First-principles data

formula	symmetry	method	result
Ni3Au	Pm-3m	DFT-PBEsol	unit cell volume (4 atoms) 48.23 Å³
SrMg₂Cu₂Sn₂	R3̄m	DFT-PBEsol	unit cell volume (hexagonal axes) 460.1 Å³; number of atoms in the cell 21
ScV2GeB4	P3m1	DFT-r2SCAN	unit cell volume 82.56 Å³; number of formula units Z 1
HgInAsSe	R3m	DFT-r2SCAN	unit cell volume (hexagonal axes, Z = 3) 347.8 Å³
KLi₅Nb₆O₁₂	P6₃/mmc	DFT-r2SCAN	unit cell volume (Z = 2) 481.0 Å³
CaRu₂P₂	I4/mmm	r2SCAN+rVV10	unit cell volume (Z = 2) 159.2 Å³
platinum diantimonide	P3̄m1	DFT (LDA)	unit cell volume 68.28 Å³; number of formula units Z 1
CoNb₈O₉	Pmmm	DFT-r2SCAN	unit cell volume 220.7 Å³; number of atoms in the cell 18
LiHf₂Cl₆	P3̄1m	PET-OMat-S (machine-learned potential)	unit cell volume (Z = 1) 198.2 Å³
In₄AlN₃As₂	Cm	DFT-HSE06	unit cell volume (20 atoms) 367.7 Å³
Ta₂W₃	I4/mmm	mBEEF	unit cell volume 160.4 Å³; number of atoms in the cell 10
zinc-blende copper monochloride	-	revPBE+D3	unit cell volume (8 atoms) 150.4 Å³; volume per atom 18.80 Å³
MgAg₅	P6̄2m	r2SCAN+D3(BJ)	unit cell volume (Z = 1) 101.8 Å³
Ga5NP3As	Imm2	r2SCAN+D3(BJ)	unit cell volume 367.8 Å³; number of formula units Z 2
3C-carborundum	-	DFT-r2SCAN	unit cell volume 83.20 Å³; number of atoms in the cell 8
NaCu₅Se₃	P4/nmm	DFT-HSE06	unit cell volume 313.6 Å³; number of formula units Z 2
Mg₄Te₃O	P4̄3m	DFT-PBEsol	unit cell volume (Z = 1) 208.1 Å³; volume per atom 26.01 Å³
iridium dinitride	P2₁/c	DFT-r2SCAN	unit cell volume 109.9 Å³; number of formula units Z 4
Sn₂BrI₃	P3m1	SevenNet-l3i5+D3(BJ) (machine-learned potential)	unit cell volume 231.8 Å³; number of formula units Z 1; volume per atom 38.64 Å³
BaSrPtO₃	C2/m	DFT-HSE06	unit cell volume 391.9 Å³; number of atoms in the cell 24
Ba₄Mn₂PtO₁₀	Cmce	r2SCAN+U	unit cell volume 982.6 Å³; number of formula units Z 4; volume per atom 14.45 Å³
Yb2HfO4	Pbam	DFT-r2SCAN	unit cell volume (14 atoms) 183.4 Å³
gamma-CuTi-type ZrAg	-	vdW-DF-cx	unit cell volume 77.88 Å³; number of formula units Z 2; volume per atom 19.47 Å³
BaSr(O₂)₂	C2/m	DFT-r2SCAN	unit cell volume 186.8 Å³; number of atoms in the cell 12
WMo3	Fm-3m	DFT-PBEsol	unit cell volume (16 atoms) 246.4 Å³
GaAlO₃	R3̄	DFT-PBE	unit cell volume (hexagonal axes, 30 atoms) 282.5 Å³; volume per atom 9.416 Å³
V₇Ru₅	Cmmm	DFT-r2SCAN	unit cell volume (24 atoms) 319.0 Å³
SiGe	R3̄m	DFT-PBE	unit cell volume (hexagonal axes) 265.1 Å³; number of formula units Z 6; volume per atom 22.10 Å³
HgPtO₂	C2/m	optB86b-vdW	unit cell volume 120.9 Å³; number of formula units Z 2; volume per atom 15.11 Å³
rock-salt cerium(III) nitride	-	HSEsol	unit cell volume 135.0 Å³; number of atoms in the cell 8; volume per atom 16.87 Å³
cubic zinc monosulfide	-	MACE-MPA-0+D3(BJ) (machine-learned potential)	unit cell volume (8 atoms) 155.9 Å³
Au₂P₃	C2/m	DFT-PBEsol	unit cell volume 370.9 Å³; number of atoms in the cell 20